HSE06 + SOC run on rhombohedral lithium chromium oxide Li2CrO4 (space group R-3, No. 148), electrons as charge carriers (remark: The electrons are so heavy that they may hop rather than move in bands, which the calculation assumes) finished: thermoelectric power at 300 K and a carrier density of 1e+18 cm⁻³ = -815 μV K⁻¹, thermoelectric power at 300 K and a carrier density of 1e+19 cm⁻³ = -616 μV K⁻¹, thermoelectric power at 300 K and a carrier density of 1e+20 cm⁻³ = -418 μV K⁻¹, thermoelectric power at 300 K and a carrier density of 1e+21 cm⁻³ = -220 μV K⁻¹
DFT (r2SCAN) run on tetragonal magnesium gallium aluminum sulfide MgGaAlS4 (space group I-4, No. 82) finished: maximum TSM electromechanical coupling k² = 2.4 %, highest e_31,f under substrate clamping = 0.28 C m⁻², maximum thin-film energy harvesting figure of merit = 1.2 GPa
r²SCAN+rVV10 run on monoclinic cesium potassium vanadium sulfide CsKVS3 (space group C2/m, No. 12) finished: Cs-site V_zz = 1.81 ×10²¹ V/m², quadrupole asymmetry parameter for cesium = 0.31, magnitude of e²qQ/h at the Cs site = 0.150 MHz, highest NQR transition frequency for Cs = 0.032 MHz, K-site V_zz = -0.94 ×10²¹ V/m², quadrupole asymmetry parameter for potassium = 0.24
DFT (PBEsol) run on monoclinic ordered Mg0.5Zn0.5Se0.5Te0.5 (space group Cc, No. 9) finished: average of the 4 shortest interatomic distances from the Mg site = 2.677 Å